Calculated properties

r2SCAN0 predicts that Pb2SnSe3 (Fmmm) (remark: doubtful: it includes the strain energy of another functional's geometry) has a ΔE vs. P2/m order of -0.394 meV per atom.